Compound  Symmetry  Functional  Bulk elastic modulus [GPa]
BaNiTiS3  Cmcm  r2SCAN  76